Simulation summary

Q: What does r2SCAN meta-GGA give for CuNbSc<sub>2</sub> (P4/mmm)?
A: The 450 nm reflectance is 49 %, the 550 nm reflectance is 60 %, the 633 nm reflectance is 58 % and the 650 nm reflectance is 57 %.

Q: What does r2SCAN meta-GGA give for BaPd<sub>2</sub>Zn (R-3m)?
A: The 450 nm reflectance is 40 %, the 550 nm reflectance is 44 %, the 633 nm reflectance is 47 % and the 650 nm reflectance is 47 %.

Task: estimate the r2SCAN meta-GGA result for Au<sub>2</sub>Pd<sub>9</sub>Sn (P4/mmm).
Answer: 450 nm reflectance 56 %, 550 nm reflectance 61 %, 633 nm reflectance 67 % and 650 nm reflectance 67 %

Task: estimate the r2SCAN meta-GGA result for Sr3Mg4Ge4 (Immm).
Answer: 450 nm reflectance 61 %, 550 nm reflectance 51 %, 633 nm reflectance 49 % and 650 nm reflectance 49 %

Task: estimate the r2SCAN meta-GGA result for ordered Ta<sub>2.2</sub>Nb<sub>0.8</sub>B<sub>4</sub> (Immm).
Answer: 450 nm reflectance 49 %, 550 nm reflectance 49 %, 633 nm reflectance 55 % and 650 nm reflectance 56 %

Q: What does r2SCAN+rVV10 give for Ag<sub>2</sub>CdCl<sub>9</sub>Rb<sub>3</sub> (P-3m1)?
A: The 450 nm reflectance is 1 %, the 550 nm reflectance is 3 %, the 633 nm reflectance is 9 % and the 650 nm reflectance is 17 %.

Task: estimate the r2SCAN meta-GGA result for Ca2YZrAs4 (P2/m).
Answer: 450 nm reflectance 27 %, 550 nm reflectance 38 %, 633 nm reflectance 37 % and 650 nm reflectance 37 %

Task: estimate the r2SCAN meta-GGA result for TaW2 (Fmmm).
Answer: 450 nm reflectance 51 %, 550 nm reflectance 54 %, 633 nm reflectance 58 % and 650 nm reflectance 59 %